CdMn2Te4 (Fd-3m); r²SCAN; conventional cell volume 1649 Å³; number of atoms in the cell 56
monoclinic WNbS4 (Pm); PBE+D3(BJ); unit-cell volume (Z = 1) 106.6 Å³
orthorhombic VTaGe2Si2 (Amm2); mBEEF; cell volume 171.0 Å³; number of formula units Z 2
tetragonal Al2Cu2IrPtTi2 (P-4m2); r²SCAN; volume of the conventional unit cell 112.8 Å³; number of formula units Z 1
rhombohedral SiC (R-3m); GFN1-xTB (tight binding); unit cell volume (hexagonal axes) 139.9 Å³; number of atoms in the cell 12
Tl2PdSe2 (Cmcm); r2SCAN+rVV10; volume of the unit cell 529.2 Å³; number of atoms in the cell 20; volume per atom 26.46 Å³
tetragonal Ni2PdFeN (P4/mmm); GGA-PBEsol; volume of the conventional unit cell (5 atoms) 53.49 Å³
rhombohedral CdMgZn2Ca2Ba (R3m); PET-OMAD-S (machine-learned potential); volume of the conventional unit cell (hexagonal axes) 623.0 Å³; number of formula units Z 3; volume per atom 29.67 Å³
tetragonal HgBaTe (P4/nmm); r2SCAN+rVV10; unit cell volume (Z = 2) 221.2 Å³
triclinic NbK2Si6O15 (P-1); r²SCAN; unit cell volume (Z = 1) 329.3 Å³
orthorhombic Cu3WMo2Ti3Hf3 (Imm2); PET-MAD-S 1.6 (machine-learned potential); unit cell volume 387.0 Å³; number of atoms in the cell 24; volume per atom 16.12 Å³
rhombohedral Ba3GeS4O (R3m); r²SCAN; unit cell volume (hexagonal axes) 777.3 Å³; number of formula units Z 3
monoclinic Pt3PdZr3As4 (Cm); HSE06; cell volume V (Z = 2) 449.7 Å³
rhombohedral LaCaPTe (R3m); PET-OMAD-S (machine-learned potential); conventional cell volume (hexagonal axes) 347.9 Å³; number of formula units Z 3
rhombohedral ZrNa2SeO6 (R-3); HSE06; unit cell volume (hexagonal axes, 30 atoms) 329.3 Å³
orthorhombic Co17FeNd2Si8 (Fmmm); GGA-PBE; unit-cell volume (Z = 4) 1371 Å³; volume per atom 12.24 Å³
LaCuSeTe (R-3m); GGA-PBEsol; unit-cell volume (hexagonal axes) 625.8 Å³; number of formula units Z 6
orthorhombic Sn4Ca2Ba (Immm); HSE06; conventional cell volume 460.2 Å³; number of atoms in the cell 14
cubic TiPbS3 (Pm-3m); PET-OMat-S (machine-learned potential); unit-cell volume (5 atoms) 108.7 Å³
zinc-blende HgSe (F-43m); GGA-PBE; unit-cell volume (Z = 4) 246.6 Å³
orthorhombic CaCl2·2H2O (Pbcn); r2SCAN+rVV10; volume of the unit cell (Z = 4) 506.9 Å³
rhombohedral Ce3Tl3GeSe8 (R-3m); r2SCAN+rVV10; unit cell volume (hexagonal axes, Z = 3) 1389 Å³
orthorhombic Ba2Sr2O7 (Pmma); r2SCAN+rVV10; unit cell volume (22 atoms) 366.1 Å³
trigonal Ge6SSe3Te2 (P3m1); r²SCAN; volume of the conventional unit cell 294.7 Å³; number of atoms in the cell 12